Computed values

We ran DFT-PBEsol on ytterbium nickel phosphide (YbNi2P2) in Fmmm (remark: doubtful: it relaxed to a cell whose proportions differ from the given one's by over 8%) and found that its unit cell volume is 268.4 Å³ and its number of atoms in the cell is 20.
When Na2Al2O(BO3)2 in Cm is calculated with r2SCAN+rVV10, the unit cell volume (Z = 2) is 308.1 Å³ and the volume per atom is 11.85 Å³.
When ScGaO3 in P63cm is calculated with DFT-r2SCAN, the unit cell volume is 326.1 Å³ and the number of atoms in the cell is 30.
When the Zr-Pd-Zn compound Zr2Pd3Zn in P4mm is calculated with DFT-r2SCAN, the unit cell volume is 102.8 Å³ and the number of formula units Z is 1.